Simulation summary

monoclinic mercury thallium lead bromide (HgTl2PbBr4) [C2/m], -2.25% biaxial strain in the (010) plane, other dimensions held
functional: PET-OMat-S (machine-learned potential)
energy relative to the unstrained cell: 3.217 meV/atom
mean in-plane stress, positive in tension: -0.674 GPa

trigonal La1 Mn1 O6 Sb1 [P312], -2% biaxial strain in the (0001) plane
functional: PET-OMat-S (machine-learned potential)
energy relative to the unstrained cell: 9.208 meV/atom
mean in-plane stress, positive in tension: -5.523 GPa

omega-phase Ti, -1.5% uniaxial strain along [0001]
functional: PET-MAD-S 1.6 (machine-learned potential)
energy relative to the unstrained cell: 2.384 meV/atom
uniaxial stress, positive in tension: -2.994 GPa

monoclinic Pd-Pt compound PdPt5 [C2/m], -2.25% uniaxial strain along [010]
functional: EAM (force field)
energy relative to the unstrained cell: 5.096 meV/atom
uniaxial stress, positive in tension: -4.962 GPa

Cs2TlVSe4 [I-42m], -2.25% uniaxial strain along [110]
functional: MACE-MPA-0+D3(BJ) (machine-learned potential)
energy relative to the unstrained cell: 0.353 meV/atom
uniaxial stress, positive in tension: -0.142 GPa

Zr2WRu3Si3 [Amm2], -1.5% biaxial strain in the (001) plane
functional: MACE-MPA-0 (machine-learned potential)
energy relative to the unstrained cell: 6.756 meV/atom
mean in-plane stress, positive in tension: -4.939 GPa

zinc-blende ZnS [F-43m], -2% biaxial strain in the (111) plane
functional: PET-MAD-S 1.6 (machine-learned potential)
energy relative to the unstrained cell: 7.642 meV/atom
mean in-plane stress, positive in tension: -3.236 GPa

SC16 GaAs [Pa-3], +0.8% biaxial strain in the (001) plane
functional: GAM
energy relative to the unstrained cell: 0.672 meV/atom
mean in-plane stress, positive in tension: 0.836 GPa

MoCuAl2 [P4/mmm], -2.4% biaxial strain in the (100) plane
functional: PET-MAD-S 1.6 (machine-learned potential)
energy relative to the unstrained cell: 12.66 meV/atom
mean in-plane stress, positive in tension: -6.675 GPa

monoclinic Co1 P1 Se1 [P2_1/c], +2.4% biaxial strain in the (100) plane
functional: r2SCAN
remark: doubtful: two programs disagree under PBEsol
energy relative to the unstrained cell: 17.80 meV/atom

4H-SiC, -2.4% biaxial strain in the (0001) plane
functional: PBEsol+D3(BJ)
energy relative to the unstrained cell: 25.00 meV/atom
mean in-plane stress, positive in tension: -16.23 GPa

MgCd2Te3 [Cmc21], -2.25% uniaxial strain along [001], other dimensions held
functional: TM
energy relative to the unstrained cell: 3.970 meV/atom
uniaxial stress, positive in tension: -1.514 GPa

tetragonal As1 Ca4 O1 Sb1 [I4mm], +1.6% biaxial strain in the (100) plane, other dimensions held
functional: r2SCAN
energy relative to the unstrained cell: 4.863 meV/atom
mean in-plane stress, positive in tension: 1.923 GPa

NiAs-type MgTe, +0.5% biaxial strain in the (0001) plane
functional: r²SCAN+D3(BJ)-ATM
energy relative to the unstrained cell: 0.453 meV/atom
mean in-plane stress, positive in tension: 0.555 GPa

tetragonal silver copper phosphide (AgCu5P) [P4/mmm], -1.2% biaxial strain in the (100) plane
functional: MACE-MPA-0 (machine-learned potential)
energy relative to the unstrained cell: 1.639 meV/atom
mean in-plane stress, positive in tension: -1.655 GPa

4H-Ag [P63/mmc], +2% biaxial strain in the (0001) plane, other dimensions held
functional: GFN1-xTB (tight binding)
energy relative to the unstrained cell: 10.47 meV/atom
mean in-plane stress, positive in tension: 4.207 GPa